## Ag5Pd6Mg in Cmmm
r2SCAN results
plasma frequency: 5.98 eV
√⟨v_F²⟩: 7.57 ×10⁵ m/s
ρ0λ product: 11.6 ×10⁻¹⁶ Ω m²
minimum plasma energy ħω_p: 5.58 eV
largest intraband plasma frequency: 6.18 eV
resistivity–mean free path product along the best axis: 10.4 ×10⁻¹⁶ Ω m²

## CaTa4O11(10-12)/ZnGeN2(100)
r²SCAN+rVV10 with HSE06 band edges results
valence band offset ΔEv (positive if lower in ZnGeN2): -1.36 eV
conduction band offset ΔEc (positive if lower in ZnGeN2): 0.33 eV

## gamma-CuCl
PBE+D3 results
C33: 63.5 GPa
C44: 12.6 GPa
C66: 12.6 GPa
experiment: C44 = 14.5 GPa (sphalerite, 300 K)

## Ca2Si5N8 in Cc, at 600 K
r2SCAN results
lattice thermal conductivity κL: 3.7 W/m-K
lattice contribution to thermal conductivity in the isotopically pure limit: 3.7 W/m-K
κL at 100 nm grain size: 3.1 W/m-K
lattice thermal diffusivity (D_lat): 1.3 mm²/s
CV per unit volume: 2.93 MJ/(m³ K)
heat-capacity-weighted phonon–phonon linewidth in per cent of frequency: 2.6

## Ge4Se9 in Pca21, substitutional nitrogen on the selenium site, site 4a at 0.18 0.54 0.81, in the growth that favours it most
r²SCAN+rVV10 with HSE06 band edges results
remark: further charges may be stable
defect formation energy at mid-gap: 2.76 eV

## AgAsSe in Pnma
r²SCAN+rVV10 results
principal component of the electric field gradient at the selenium site: 36.2 ×10²¹ V/m²
(Vxx − Vyy)/Vzz at the Se site: 0.28

## MoWVTi in F-43m
r2SCAN results
L* value: 78
colour parameter a*: -1
b*: 1
CIELAB chroma: 1

## Ti3NiZnMgO9 in P3
r²SCAN+U results
theoretical density: 4.71 g cm⁻³
energy relative to the most stable decomposition products: 12 meV per atom